1. SrMg2UN4 in I-42m: r2SCAN unit cell volume (Z = 2) 232.0 Å³
2. Rb2MgNiF6 in R-3m: PBE+U volume of the unit cell (hexagonal axes, Z = 6) 902.4 Å³, volume per atom 15.04 Å³
3. SnSi2 in Imm2: PET-MAD-S 1.6 (machine-learned potential) unit cell volume (12 atoms) 296.1 Å³, volume per atom 24.67 Å³
4. Mg2CuAg in P4/mmm: r2SCAN conventional cell volume 66.44 Å³, number of formula units Z 1
5. fcc Au: r2SCAN conventional cell volume 70.23 Å³, number of atoms in the cell 4
6. RbKAs in R-3m: r2SCAN unit-cell volume (hexagonal axes, 18 atoms) 651.8 Å³
7. PbGe4S5 in Amm2: vdW-DF3-opt2 unit cell volume (Z = 2) 442.4 Å³
8. Y2PtSe4 in P-1: r2SCAN+rVV10 unit-cell volume (7 atoms) 169.3 Å³
9. MgLa2NiIn in P4/mmm: HSE12s unit cell volume (Z = 1) 141.4 Å³
10. Ca23PbGe4O32 in Cmmm: HSE06 unit-cell volume (120 atoms) 1680 Å³, volume per atom 14.00 Å³
11. Ca2PI in R-3m: r2SCAN+D4 cell volume (hexagonal axes, 12 atoms) 353.5 Å³, volume per atom 29.46 Å³
12. HgCd2ZnSb4 in Pc: r2SCAN unit-cell volume 450.7 Å³, number of atoms in the cell 16